| Crystal | Space group | Theory | Result |
|---|---|---|---|
| NaCoVO4 | Cmcm | PBE+U | volume of the unit cell (Z = 4) 346.9 Å³ |
| vanadium | Im-3m | BLYP | volume of the unit cell (2 atoms) 27.67 Å³ |
| ZrGe8Si15S48 | P1 | r2SCANh | volume of the unit cell 1664 Å³; number of atoms in the cell 72 |
| Sr3PbO4 | Amm2 | N12-SX | volume of the unit cell 281.5 Å³; number of formula units Z 2 |
| Au5In | P2/m | SevenNet-l3i5 (machine-learned potential) | volume of the unit cell (6 atoms) 113.2 Å³ |
| Sb3AsO6 | P-1 | r²SCAN | volume of the unit cell 359.4 Å³; number of formula units Z 2 |
| HgB2SnO6 | R-3 | SCAN+rVV10 | volume of the unit cell (hexagonal axes) 328.4 Å³; number of formula units Z 3 |
| HgCdZnSe3 | Imm2 | PBEsol+D3(BJ) | volume of the unit cell 306.2 Å³; number of atoms in the cell 12 |
| PtAu2Hg | Cmm2 | HSE | volume of the unit cell (8 atoms) 141.3 Å³; volume per atom 17.66 Å³ |
| Ga2SSe2 | Imm2 | DFT-LDA | volume of the unit cell (10 atoms) 226.9 Å³ |
| Hf2Si2SeS | P4mm | r²SCAN | volume of the unit cell 104.4 Å³; number of formula units Z 1 |
| Sr2RhPd3Bi4 | P-4m2 | r2SCAN+rVV10 | volume of the unit cell 248.6 Å³; number of atoms in the cell 10 |
| Ba5O4 | I4/m | r²SCAN | volume of the unit cell 437.8 Å³; number of formula units Z 2 |
| Ga6PNSb4 | C222 | SG4 | volume of the unit cell 560.7 Å³; number of formula units Z 2 |
| Y5ScWO12 | P1 | r²SCAN | volume of the unit cell (19 atoms) 250.5 Å³ |
| Mg5S4Te | I-4 | DFT-LDA | volume of the unit cell 484.4 Å³; number of formula units Z 2; volume per atom 24.22 Å³ |
| TbB2 | P6/mmm | SCAN | volume of the unit cell (Z = 1) 36.33 Å³ |
| HfZrIr2W2 | Imm2 | MACE-MPA-0 (machine-learned potential) | volume of the unit cell 210.1 Å³; number of formula units Z 2 |
| CaAl2Ga4 | I4/mmm | GGA-PBEsol | volume of the unit cell 259.3 Å³; number of atoms in the cell 14 |
| CsCl-type cesium bromide | - | revPBE+D3 | volume of the unit cell (2 atoms) 83.10 Å³; volume per atom 41.55 Å³ |
| indium(I) sulfide | R-3m | HSE | volume of the unit cell (hexagonal axes, 18 atoms) 455.2 Å³ |
| Ir2ZnGa | Fm-3m | HSE | volume of the unit cell 217.8 Å³; number of atoms in the cell 16 |
| AuAlSe2 | R3m | PBEsol+D3(BJ) | volume of the unit cell (hexagonal axes) 286.9 Å³; number of atoms in the cell 12 |
| LaCoGa5 | P4/mmm | PET-OMat-S (machine-learned potential) | volume of the unit cell (Z = 1) 132.6 Å³; volume per atom 18.95 Å³ |
| Ba3Mg6Cu2AgIn3 | Fmm2 | GGA-PBEsol | volume of the unit cell (60 atoms) 1580 Å³ |
| Ru2GeSi | P21 | GGA-PBEsol | volume of the unit cell 108.0 Å³; number of formula units Z 2; volume per atom 13.50 Å³ |
| GaZrBr5 | C2/c | r2SCAN+rVV10 | volume of the unit cell (Z = 4) 1025 Å³ |
| SnGeTiO6 | P312 | GGA-PBEsol | volume of the unit cell (Z = 1) 94.54 Å³ |
| BaSrHf2O6 | Fm-3m | GGA-PBE | volume of the unit cell 578.4 Å³; number of formula units Z 4 |
| Ni2Ga2N | P4/mmm | r²SCAN | volume of the unit cell 60.69 Å³; number of atoms in the cell 5; volume per atom 12.14 Å³ |
| CaHoAl6 | P-6m2 | r²SCAN | volume of the unit cell 159.0 Å³; number of atoms in the cell 8; volume per atom 19.87 Å³ |
| AgBaF3 | Pm-3m | SevenNet-0 (machine-learned potential) | volume of the unit cell 94.98 Å³; number of formula units Z 1 |